Computed values

crystal & space group & theory & result \\
\hline
RaB₂H₆ & R3m & r²SCAN+rVV10 & electrons per atom (filled shells, B 2p) 2.9; band centre from the valence band top (filled shells, B 2p) -2.12 eV; electrons per atom (filled shells, H 1s) 1.0; band centre from the valence band top (filled shells, H 1s) -3.60 eV \\
BaPd₅Si₂ & Immm & r²SCAN & electrons per atom (filled shells, Ba 5p) 6.0; band centre from the Fermi level (filled shells, Ba 5p) -13.54 eV; electrons per atom (filled shells, Pd 4d) 9.4; band centre from the Fermi level (filled shells, Pd 4d) -3.46 eV; electrons per atom (filled shells, Si 3p) 2.9; band centre from the Fermi level (filled shells, Si 3p) -4.03 eV \\
Zn₂Fe(PO₄)₂ & P-1 & r²SCAN+U & electrons per atom (filled shells, O 2p) 5.2; band centre from the valence band top (filled shells, O 2p) -4.56 eV \\
MgCo₂SbO₆ & R3 & r²SCAN+U & electrons per atom (filled shells, Co 3d) 7.2; band centre from the valence band top (filled shells, Co 3d) -2.37 eV; electrons per atom (filled shells, Sb 5s) 0.7; band centre from the valence band top (filled shells, Sb 5s) -8.32 eV; electrons per atom (filled shells, Sb 5p) 1.0; band centre from the valence band top (filled shells, Sb 5p) -5.24 eV \\